Calculated properties

Compound & Symmetry & Case & Functional & Remark & Result \\
\hline
Mg2GeO4 (110) covered by MgGeP2 (001), lattice match 2 & - & - & r2SCAN+rVV10 with HSE06 band edges & - & VBM of the film relative to the substrate 2.71 eV; CBM of the film relative to the substrate -0.453 eV \\
tetragonal Rh5HfSc2Si2 & P4/mbm & - & r2SCAN & - & magnitude of C_Q(Hf) 493 MHz; position of the highest-frequency peak in the hafnium NQR spectrum 106 MHz; silicon electric field gradient (V_zz) -1.72 ×10²¹ V/m²; EFG asymmetry parameter η at the Si site 0.08 \\
zinc-blende InP & F-43m & (P_In + P_In) complex & HSE06 & shallow levels aren't counted & highest stable charge state q_max 2 e; minimum stable defect charge q -2 e \\
cubic PmSe & Fm-3m & - & r2SCAN & - & shear modulus 34 GPa; Young's modulus 89 GPa \\
orthorhombic Ir6MnW5 & Immm & - & r2SCAN & - & heat of formation -0.28 eV atom⁻¹ \\
monoclinic Ga3Co2La3 & C2/m & - & r2SCAN & - & shear modulus 31.5 GPa; Young's modulus 81.6 GPa; Poisson's ratio ν 0.29; theoretical density 7.06 g/cm³; bulk modulus −V(∂P/∂V) 64.1 GPa; universal anisotropy 3.0 \\
monoclinic Sn2Si6C2Ge5P & Cm & middle pair & r2SCAN & - & density of states N(E) averaged over approximately E_F ± 0.4 eV 0.144 states/eV per atom; pair interaction energy (negative = attractive) 0.050 eV \\
spinel In2ZnO4 & - & - & r2SCAN & - & O 2p electron count per atom (filled states) 5.0; occupied O 2p band centre relative to the VBM -1.97 eV \\